First-principles data

Q: What does HSE06 give for Pd2Pt4V(110) (C2/m) (7.0 Å slab)?
A: The D(E) averaged from about 0.2 eV below to about 0.2 eV above EF is 0.373 states/eV per atom.